Computed values

Within r²SCAN with spin–orbit coupling, CoNi9Pt2 (P4/mmm) is found to have an orbital moments (spins along c, Co) of 0.065 μB and an orbital moments (spins along [110], Co) of 0.072 μB.

Within PBEsol, hexagonal Ni<sub>7</sub>Pt (P-6m2, No. 187) (+1.5% strain applied along the [11-20] axis) is found to have a density of states within about 0.2 eV of the Fermi level of 1.911 states/eV per atom, a spin polarisation near the Fermi level of -79.81 %, a largest spin moment on one atom of 0.719 μB, an energy relative to the unstrained cell of 2.044 meV/atom and a uniaxial stress, positive in tension of 3.583 GPa.